First-principles data

crystal & space group & system & functional & remark & result \\
\hline
barium metaniobate & Pbam, #55 & holes in the valence band & HSE06 + spin-orbit coupling & - & Seebeck coefficient at 300 K (doping 1e+18 per cm³) 668 μV/K; Seebeck coefficient at 300 K (doping 1e+19 per cm³) 471 μV/K; Seebeck coefficient at 300 K (doping 1e+20 per cm³) 280 μV/K; Seebeck coefficient at 300 K (doping 1e+21 per cm³) 112 μV/K \\
ScTaCo2Sb2 & Pmn2_1, #31 & holes in the valence band & HSE06 + spin-orbit coupling & - & Seebeck coefficient at 300 K (doping 1e+18 per cm³) 522 μV/K; Seebeck coefficient at 300 K (doping 1e+19 per cm³) 325 μV/K; Seebeck coefficient at 300 K (doping 1e+20 per cm³) 140 μV/K; Seebeck coefficient at 300 K (doping 1e+21 per cm³) 72 μV/K \\
Ag2Zn3F8 & C2/m, #12 & negative charge carriers (e⁻) & r2SCAN + spin-orbit coupling & - & Seebeck coefficient at 300 K (doping 1e+18 per cm³) -404 μV/K; Seebeck coefficient at 300 K (doping 1e+19 per cm³) -213 μV/K; Seebeck coefficient at 300 K (doping 1e+20 per cm³) -68 μV/K \\
LaScGe2O7 & C2, #5 & negative charge carriers (e⁻) & r2SCAN + spin-orbit coupling & - & Seebeck coefficient at 300 K (doping 1e+18 per cm³) -406 μV/K; Seebeck coefficient at 300 K (doping 1e+19 per cm³) -215 μV/K; Seebeck coefficient at 300 K (doping 1e+20 per cm³) -70 μV/K \\
Ba3SrS4 & Cmmm & electrons & HSE06 + spin-orbit coupling & - & Seebeck coefficient at 300 K (doping 1e+18 per cm³) -496 μV/K; Seebeck coefficient at 300 K (doping 1e+19 per cm³) -302 μV/K; Seebeck coefficient at 300 K (doping 1e+20 per cm³) -128 μV/K; Seebeck coefficient at 300 K (doping 1e+21 per cm³) -33 μV/K \\
sulvanite-type Cu3TaSe4 & P-43m & holes & HSE06 + spin-orbit coupling & - & Seebeck coefficient at 300 K (doping 1e+18 per cm³) 528 μV/K; Seebeck coefficient at 300 K (doping 1e+19 per cm³) 333 μV/K; Seebeck coefficient at 300 K (doping 1e+20 per cm³) 162 μV/K; Seebeck coefficient at 300 K (doping 1e+21 per cm³) 61 μV/K \\
thallium tetrafluoroborate & Pnma, #62 & negative charge carriers (e⁻) & r2SCAN + spin-orbit coupling & - & Seebeck coefficient at 300 K (doping 1e+18 per cm³) -549 μV/K; Seebeck coefficient at 300 K (doping 1e+19 per cm³) -352 μV/K; Seebeck coefficient at 300 K (doping 1e+20 per cm³) -168 μV/K; Seebeck coefficient at 300 K (doping 1e+21 per cm³) -58 μV/K \\
cesium hexachlorocerate(IV) & P-3m1, #164 & negative charge carriers (e⁻) & HSE06 + spin-orbit coupling & The electrons are so heavy that they may hop rather than move in bands, which the calculation assumes & Seebeck coefficient at 300 K (doping 1e+18 per cm³) -865 μV/K; Seebeck coefficient at 300 K (doping 1e+19 per cm³) -666 μV/K; Seebeck coefficient at 300 K (doping 1e+20 per cm³) -468 μV/K; Seebeck coefficient at 300 K (doping 1e+21 per cm³) -266 μV/K \\
ordered CdTe0.5Se0.25S0.25 & I-42m, #121 & holes in the valence band & HSE06 + spin-orbit coupling & - & Seebeck coefficient at 300 K (doping 1e+18 per cm³) 387 μV/K; Seebeck coefficient at 300 K (doping 1e+19 per cm³) 211 μV/K; Seebeck coefficient at 300 K (doping 1e+20 per cm³) 107 μV/K; Seebeck coefficient at 300 K (doping 1e+21 per cm³) 41 μV/K \\
Cu2AlBS4 & I-4, #82 & negative charge carriers (e⁻) & HSE06 + spin-orbit coupling & - & Seebeck coefficient at 300 K (doping 1e+18 per cm³) -393 μV/K; Seebeck coefficient at 300 K (doping 1e+19 per cm³) -204 μV/K; Seebeck coefficient at 300 K (doping 1e+20 per cm³) -64 μV/K; Seebeck coefficient at 300 K (doping 1e+21 per cm³) -43 μV/K \\
tetraindium tritelluride & Pnnm, #58 & holes in the valence band & r2SCAN + spin-orbit coupling & The undoped crystal's own electrons and holes change the coefficient by 10 μV/K or more up to 10¹⁸ per cm³ at 600 K and up to 10¹⁹ at 900 K, and the second set's often at heavier doping and lower temperature too. Those values, of which some even have their sign reversed, hang on the gap, and on giving electrons and holes the same relaxation time. r2SCAN usually makes a gap too narrow. HSE06 gives these bands a gap of 0.44 eV & Seebeck coefficient at 300 K (doping 1e+18 per cm³) 331 μV/K; Seebeck coefficient at 300 K (doping 1e+19 per cm³) 143 μV/K; Seebeck coefficient at 300 K (doping 1e+20 per cm³) 58 μV/K \\
half-Heusler ZrRhSb & - & negative charge carriers (e⁻) & r2SCAN + spin-orbit coupling & The undoped crystal's own electrons and holes change the coefficient by 10 μV/K or more up to 10¹⁸ per cm³ at 900 K, and the second set's often at heavier doping and lower temperature too. Those values hang on the gap, and on giving electrons and holes the same relaxation time. HSE06 gives these bands a gap of 1.49 eV & Seebeck coefficient at 300 K (doping 1e+18 per cm³) -656 μV/K; Seebeck coefficient at 300 K (doping 1e+19 per cm³) -458 μV/K; Seebeck coefficient at 300 K (doping 1e+20 per cm³) -263 μV/K; Seebeck coefficient at 300 K (doping 1e+21 per cm³) -98 μV/K \\
Cu2BeSiSe4 & I-42m, #121 & holes in the valence band & r2SCAN + spin-orbit coupling & The undoped crystal's own electrons and holes change the coefficient by 10 μV/K or more up to 10¹⁸ per cm³ at 900 K, and the second set's often at heavier doping and lower temperature too. Those values hang on the gap, and on giving electrons and holes the same relaxation time. r2SCAN usually makes a gap too narrow. HSE06 gives these bands a gap of 1.63 eV & Seebeck coefficient at 300 K (doping 1e+18 per cm³) 492 μV/K; Seebeck coefficient at 300 K (doping 1e+19 per cm³) 305 μV/K; Seebeck coefficient at 300 K (doping 1e+20 per cm³) 151 μV/K; Seebeck coefficient at 300 K (doping 1e+21 per cm³) 55 μV/K \\
monoclinic potassium hexafluoroyttrate & - & holes in the valence band & HSE06 + spin-orbit coupling & The holes are so heavy that they may hop rather than move in bands, which the calculation assumes & Seebeck coefficient at 300 K (doping 1e+18 per cm³) 809 μV/K; Seebeck coefficient at 300 K (doping 1e+19 per cm³) 611 μV/K; Seebeck coefficient at 300 K (doping 1e+20 per cm³) 412 μV/K; Seebeck coefficient at 300 K (doping 1e+21 per cm³) 211 μV/K \\
Mg2P2Se6 & R-3, #148 & negative charge carriers (e⁻) & r2SCAN + spin-orbit coupling & - & Seebeck coefficient at 300 K (doping 1e+18 per cm³) -594 μV/K; Seebeck coefficient at 300 K (doping 1e+19 per cm³) -396 μV/K; Seebeck coefficient at 300 K (doping 1e+20 per cm³) -199 μV/K; Seebeck coefficient at 300 K (doping 1e+21 per cm³) -58 μV/K \\
KTbGeS4 & P2_1, #4 & holes in the valence band & HSE06 & - & Seebeck coefficient at 300 K (doping 1e+18 per cm³) 566 μV/K; Seebeck coefficient at 300 K (doping 1e+19 per cm³) 368 μV/K; Seebeck coefficient at 300 K (doping 1e+20 per cm³) 179 μV/K; Seebeck coefficient at 300 K (doping 1e+21 per cm³) 36 μV/K \\
CaB6 & Pm-3m & electrons & r2SCAN + spin-orbit coupling & The undoped crystal's own electrons and holes change the coefficient by 10 μV/K or more up to 10²⁰ per cm³ at 300 K, up to 10²⁰ at 600 K and up to 10²⁰ at 900 K, and the second set's often at heavier doping and lower temperature too. Those values, of which some even have their sign reversed, hang on the overlap, and on giving electrons and holes the same relaxation time. r2SCAN can close a real gap. HSE06 gives these bands a gap of 0.37 eV & Seebeck coefficient at 300 K (doping 1e+18 per cm³) 16 μV/K; Seebeck coefficient at 300 K (doping 1e+19 per cm³) 0 μV/K; Seebeck coefficient at 300 K (doping 1e+20 per cm³) -68 μV/K; Seebeck coefficient at 300 K (doping 1e+21 per cm³) -19 μV/K \\
SnTaF7 & P2_1/m, #11 & negative charge carriers (e⁻) & HSE06 + spin-orbit coupling & - & Seebeck coefficient at 300 K (doping 1e+18 per cm³) -653 μV/K; Seebeck coefficient at 300 K (doping 1e+19 per cm³) -456 μV/K; Seebeck coefficient at 300 K (doping 1e+20 per cm³) -263 μV/K; Seebeck coefficient at 300 K (doping 1e+21 per cm³) -107 μV/K \\
HgSnS & Cmcm, #63 & holes in the valence band & HSE06 + spin-orbit coupling & - & Seebeck coefficient at 300 K (doping 1e+18 per cm³) -16 μV/K; Seebeck coefficient at 300 K (doping 1e+19 per cm³) -16 μV/K; Seebeck coefficient at 300 K (doping 1e+20 per cm³) -6 μV/K; Seebeck coefficient at 300 K (doping 1e+21 per cm³) 14 μV/K \\
Ca4SbPO & I4mm & holes & HSE06 + spin-orbit coupling & - & Seebeck coefficient at 300 K (doping 1e+18 per cm³) 409 μV/K; Seebeck coefficient at 300 K (doping 1e+19 per cm³) 222 μV/K; Seebeck coefficient at 300 K (doping 1e+20 per cm³) 95 μV/K; Seebeck coefficient at 300 K (doping 1e+21 per cm³) 41 μV/K \\
YbAgBi & P6_3mc, #186 & negative charge carriers (e⁻) & r2SCAN + spin-orbit coupling & The undoped crystal's own electrons and holes change the coefficient by 10 μV/K or more up to 10²¹ per cm³ at 300 K, up to 10²¹ at 600 K and up to 10²¹ at 900 K, and the second set's often at heavier doping and lower temperature too. Those values hang on the overlap, and on giving electrons and holes the same relaxation time. r2SCAN can close a real gap & Seebeck coefficient at 300 K (doping 1e+18 per cm³) -58 μV/K; Seebeck coefficient at 300 K (doping 1e+19 per cm³) -58 μV/K; Seebeck coefficient at 300 K (doping 1e+20 per cm³) -56 μV/K; Seebeck coefficient at 300 K (doping 1e+21 per cm³) -41 μV/K \\
potassium difluorophosphate & Pnma, #62 & negative charge carriers (e⁻) & r2SCAN + spin-orbit coupling & - & Seebeck coefficient at 300 K (doping 1e+18 per cm³) -421 μV/K; Seebeck coefficient at 300 K (doping 1e+19 per cm³) -229 μV/K; Seebeck coefficient at 300 K (doping 1e+20 per cm³) -76 μV/K \\
jadeite (NaAlSi2O6) & C2/c & holes & HSE06 + spin-orbit coupling & - & Seebeck coefficient at 300 K (doping 1e+18 per cm³) 717 μV/K; Seebeck coefficient at 300 K (doping 1e+19 per cm³) 519 μV/K; Seebeck coefficient at 300 K (doping 1e+20 per cm³) 326 μV/K; Seebeck coefficient at 300 K (doping 1e+21 per cm³) 164 μV/K \\
Ba2ZnS3 & Pnma, #62 & holes in the valence band & r2SCAN + spin-orbit coupling & - & Seebeck coefficient at 300 K (doping 1e+18 per cm³) 543 μV/K; Seebeck coefficient at 300 K (doping 1e+19 per cm³) 348 μV/K; Seebeck coefficient at 300 K (doping 1e+20 per cm³) 178 μV/K \\